{"compound": "SnAg3F7", "space_group": "Cm", "method": "r2SCAN", "highest polar LO phonon frequency [1/cm]": 571}
{"compound": "BiAu2Ba2", "space_group": "Immm", "method": "r2SCAN+rVV10", "electron occupation of the 5p subshell per barium atom": 6.0, "DOS-weighted average of E − EF over occupied Ba 5p states [eV]": -14.23, "electron occupation of the 5d subshell per gold atom": 9.8, "DOS-weighted average of E − EF over occupied Au 5d states [eV]": -4.65, "electron occupation of the 6s subshell per bismuth atom": 1.9, "DOS-weighted average of E − EF over occupied Bi 6s states [eV]": -10.86}
{"compound": "dialuminium titanium pentaoxide", "space_group": "Cmc21", "method": "r2SCAN", "elastic modulus c44 [GPa]": 85.8, "elastic modulus c55 [GPa]": 139, "elastic modulus c66 [GPa]": 77.7}
{"compound": "Pd2Ca2Ge3", "space_group": "Cmcm", "method": "r2SCAN", "real relative permittivity (n² − k²) at 633 nm": 2.5, "absorptive part ε2 of the complex permittivity for 633 nm light": 15}
{"compound": "FeNa5Cl8", "space_group": "Cmmm", "method": "r2SCAN+U+rVV10", "net magnetic moment μ [μB/atom]": 0.0}
{"compound": "RhNi2Ba", "space_group": "R-3m", "method": "r2SCAN", "⟨q_Bader⟩(Ba) [e]": 1.23, "⟨q_Bader⟩(Ni) [e]": -0.26, "⟨q_Bader⟩(Rh) [e]": -0.71}
{"compound": "MoWTaS6", "space_group": "Cm", "system": "under biaxial strain of -2% in the (001) plane", "method": "r2SCAN+D3(BJ)", "calculated bandgap [eV]": 0.0}
{"compound": "HfCu2Te2Se", "space_group": "C2/m", "system": "selenium monovacancy (V_{Se})", "method": "DD-RSH-CAM", "(2+/+) defect level above the top of the valence band [eV]": 0.10, "(2+/+) defect level below the bottom of the conduction band [eV]": 0.89, "(+/0) defect level above the top of the valence band [eV]": 0.26, "(+/0) defect level below the bottom of the conduction band [eV]": 0.74}
{"compound": "Ir2SiO6", "space_group": "P4222", "method": "r2SCAN", "mean atomic volume [A^3/atom]": 11}
{"compound": "CsTlAsH", "space_group": "P3m1", "method": "r2SCAN+rVV10", "calculated smallest direct gap [eV]": 1.40, "calculated band-gap energy (incl. SOC) [eV]": 0.99}
{"compound": "BeTe", "space_group": "F-43m", "system": "interstitial Be", "method": "r2SCAN with HSE06 band edges", "no. of unpaired electrons for defect charge +2": 0.00, "no. of unpaired electrons for defect charge +1": 1, "no. of unpaired electrons for defect charge 0": 0.00, "no. of unpaired electrons for defect charge -2": 0.00}
{"compound": "Pd7Cu3", "space_group": "C2/m", "method": "r2SCAN", "abs. cross section per particle volume (small sphere in water, 400–700 nm) [μm²/μm³]": 17, "abs. cross section per particle volume (small sphere in water, 700–1350 nm) [μm²/μm³]": 3.5}
{"compound": "Ca2ZnN2", "space_group": "I4/mmm", "system": "(101) surface, ending in Ca over N", "method": "r2SCAN", "ESS − EV (filled surface states) [eV]": 0.12, "bulk CBM minus lowest unoccupied surface-state energy [eV]": 0.23, "directionally averaged tensile surface stress [N/m]": -0.6}
{"compound": "barium orthoborate", "space_group": "R-3c", "system": "n-type conduction", "method": "HSE06 + spin-orbit coupling", "Seebeck coefficient S at T = 900 K and doping concentration 1e+18 cm⁻³ [μV K⁻¹]": -649, "Seebeck coefficient S at T = 900 K and doping concentration 1e+19 cm⁻³ [μV K⁻¹]": -453, "Seebeck coefficient S at T = 900 K and doping concentration 1e+20 cm⁻³ [μV K⁻¹]": -276, "Seebeck coefficient S at T = 900 K and doping concentration 1e+21 cm⁻³ [μV K⁻¹]": -148}
{"compound": "(100) CrNa2KO4 surface", "space_group": "I-42m", "system": "5.7 Å thick layer", "method": "HSE06", "net magnetic moment μ [μB/atom]": 0.1}
{"compound": "TlYTe2", "space_group": "R-3m", "method": "r2SCAN+rVV10", "formation energy relative to the convex hull [meV atom⁻¹]": 0.0, "cohesive energy (E_coh) [eV per atom]": 4.17, "mass density [g/cm^3]": 6.68, "SOC-corrected formation energy [eV per atom]": -1.204, "experiment": "density 6.49 g/cm³ (α-NaFeO2 type, X-ray density)"}
{"compound": "BiAl2Se4", "space_group": "P4/nnc", "method": "r2SCAN+rVV10", "net magnetic moment μ [μB/atom]": 0.0}
{"compound": "Pu2NaTe3", "space_group": "Immm", "method": "r2SCAN+rVV10", "magnetization [T]": 0.66, "Fermi-level spin polarization [%]": 100}
{"compound": "ordered Mg0.2Cd0.8Te", "space_group": "R3m", "method": "r2SCAN and r2SCAN+rVV10", "remark": "signs depend on the cell's orientation", "electronic contribution to the Pockels coefficient r33 [pm/V]": 4.52, "electronic contribution to the Pockels coefficient r22 [pm/V]": -3.66, "electronic contribution to the Pockels coefficient r13 [pm/V]": -2.40, "electronic contribution to the Pockels coefficient r51 [pm/V]": -2.45}
{"compound": "Pu2LiRbBr8", "space_group": "P2/m", "method": "r2SCAN+rVV10", "electron effective mass along the b axis [m₀]": 2.5}
{"compound": "LiWSbO6", "space_group": "Pbcn", "method": "r2SCAN", "EFG Vzz (Li) [×10²¹ V/m²]": -0.024, "quadrupole asymmetry parameter for lithium": 0.83, "magnitude of e²qQ/h at the Li site [MHz]": 0.023, "max. NQR freq. (Li) [MHz]": 0.013, "EFG Vzz (W) [×10²¹ V/m²]": 25.2, "quadrupole asymmetry parameter for tungsten": 0.58}
{"compound": "rutile tin(IV) oxide", "system": "nickel on the tin site (Ni_{Sn}), under the most favorable growth conditions for the defect", "method": "r2SCAN with HSE06 band edges", "midgap formation energy [eV]": 2.14}
{"compound": "non-crystalline zirconium-oxygen (33.3 at.% Zr and 66.7 at.% O)", "system": "carbon on the oxygen site (C_{O}), avg. over sites", "method": "r2SCAN", "remark": "the same calculation in HSE06 failed its lab check; a learned potential made the glass", "(2+/+) defect level above the top of the valence band [eV]": 2.20, "(+/0) defect level above the top of the valence band [eV]": 2.38, "(0/-) defect level above the top of the valence band [eV]": 2.51, "(-/2-) defect level above the top of the valence band [eV]": 2.25, "(2+/0) defect level above the top of the valence band [eV]": 2.29, "(+/-) defect level above the top of the valence band [eV]": 2.44}
{"compound": "Tl4SiS4", "space_group": "Cc", "method": "r2SCAN and r2SCAN+rVV10", "highest linear electro-optical (Pockels) coefficient [pm/V]": 14.0, "(n³r)_max [pm/V]": 275, "maximum electro-optic figure of merit n³r/ε (ε along the field) [pm/V]": 8.44}
{"compound": "Ru5Mg2B4", "space_group": "Pbam", "method": "r2SCAN", "elastic modulus c11 [GPa]": 377, "elastic modulus c12 [GPa]": 171, "elastic modulus c13 [GPa]": 156, "elastic modulus c22 [GPa]": 399, "elastic modulus c23 [GPa]": 141, "elastic modulus c33 [GPa]": 521}
{"compound": "Ti2RuO", "space_group": "P4/mmm", "method": "r2SCAN", "calculated bandgap [eV]": 0.0}
{"compound": "Cu2SnTe3(010) [Imm2]/Mg3P2(110) [Ia-3] junction", "method": "r2SCAN+rVV10", "closest atomic contact across the interface [Å]": 2.24, "interface dipole Δ [eV]": 0.16}
{"compound": "LaPdSi", "space_group": "P-6m2", "system": "+1.2% uniaxial strain along [1-100]", "method": "r2SCAN-L", "mean atomic volume [A^3/atom]": 23}
{"compound": "Cu4SiP8", "space_group": "I41/a", "system": "holes", "method": "r2SCAN + spin-orbit coupling", "remark": "The undoped crystal's own electrons and holes change the coefficient by 10 μV/K or more up to 10¹⁸ per cm³ at 900 K, and the second set's often at heavier doping and lower temperature too. Those values hang on the gap, and on giving electrons and holes the same relaxation time. r2SCAN usually makes a gap too narrow. HSE06 gives these bands a gap of 1.91 eV", "max. power factor/τ (T = 300 K) [×10¹⁰ W/(m K² s)]": 22, "max. power factor/τ (T = 600 K) [×10¹⁰ W/(m K² s)]": 44, "max. power factor/τ (T = 900 K) [×10¹⁰ W/(m K² s)]": 58}
{"compound": "I-4 Zr3Te(100) on Pm-3m LaPd3(100)", "method": "r2SCAN+rVV10", "work of separation [J/m2]": 3.51, "closest atomic contact across the interface [Å]": 2.62, "CPD [eV]": -1.46}
{"compound": "C54 TiSi2", "space_group": "Fddd", "system": "(111) surface, slab: large", "method": "BEEF-vdW, on RPBE's structures", "E_ads(H) from BEEF-vdW [eV]": -0.14, "OH adsorption energy (BEEF-vdW) [eV]": -0.66, "hydrogen adsorption energy minus OH adsorption energy calculated with the BEEF-vdW functional [eV]": 0.52}
{"compound": "In2Zn5Ba3O11", "space_group": "F-43m", "system": "n-type conduction", "method": "HSE06 + spin-orbit coupling", "max. power factor/τ (T = 300 K) [×10¹⁰ W/(m K² s)]": 2.2, "max. power factor/τ (T = 600 K) [×10¹⁰ W/(m K² s)]": 6.2, "max. power factor/τ (T = 900 K) [×10¹⁰ W/(m K² s)]": 11}